First-principles data

When Fe1 Ga4 Na1 O8 [P2/m, no. 10] is calculated with r2SCAN+U, the spin-spiral energy gain over the lowest collinear state is 8.8 meV per magnetic atom, the spin-spiral rotation angle per unit length is 432 ° per nm, the spin-spiral wavelength λ is 8 Å and the canting angle from collinear alignment of the spin spiral's closest spins that rotate relative to each other is 49 °.

We ran r2SCAN+U+rVV10 on Cu1 Fe1 Ga1 O5 Rh1 [P3m1, no. 156] and found that its spin-spiral energy gain over the lowest collinear state is 0.2 meV per magnetic atom.